| compound | symmetry | functional | remark | net moment per formula unit [μB] |
|---|---|---|---|---|
| orthorhombic MnGa4 | Pnnm | GGA-PBEsol | not the ground state | 3.08 |
| triclinic Na2SnOsO6 | P-1 | r²SCAN | - | 0.00 |
| Rh2InGe2 | P-3m1 | GGA-PBEsol | - | 0.00 |
| triclinic Cs3CaCu4(SO4)8 | P1 | r2SCAN+U | the magnetic order is undecided | 3.00 |
| CoRu | P-3m1 | DFT-LDA | another spin order may be lower | 1.28 |
| trigonal Fe9Al2Zn | P-3m1 | HSE | another spin order may be lower | 25.88 |
| orthorhombic AgAuSe | Imma | HSE | - | 0.00 |
| Co2RuAl | Fm-3m | LAK | - | 4.87 |
| ZnFeO2 | P4/mmm | DFT-LDA | another spin order may be lower | 4.03 |
| K6CoSe4 | P63mc | r2SCAN+rVV10 | - | 0.00 |
| cubic TlPtF3 | Pm-3m | r²SCAN | - | 0.00 |
| orthorhombic HgScO2F | Pmmm | HSE | - | 0.00 |
| orthorhombic Ba2ZnI2Cl4 | Fmm2 | r2SCAN+rVV10 | - | 0.00 |
| YCo2P2 | I4/mmm | HSE | other calculations of this phase find no net moment | 1.75 |
| rhombohedral ScIn(BO3)2 | R-3 | r²SCAN | - | 0.00 |
| Hf4WMn5 | P4/mmm | WC | another spin order may be lower | 1.81 |
| tetragonal iron(II) fluoride | P4_2/mnm | GGA-PBE | not the ground state | 4.00 |
| tetragonal Co2Pd3 | I4/mmm | r²SCAN | - | 5.2 |
| rhombohedral MgSb2Te2 | R-3m | r2SCAN+rVV10 | - | 0.00 |
| BaMgSbH | P4/nmm | r²SCAN | - | 0.00 |
| rhombohedral Tl2MnC2O6 | R-3 | r²SCAN | - | 0.00 |
| tetragonal Rh4Pd2In2C | I4/mmm | r²SCAN | - | 0.68 |
| Mo2VSe5Te | Cm | rev-vdW-DF2 | another spin order may be lower | 0.50 |
| monoclinic Ba3Bi | P2_1/m | r2SCAN+rVV10 | - | 0.8 |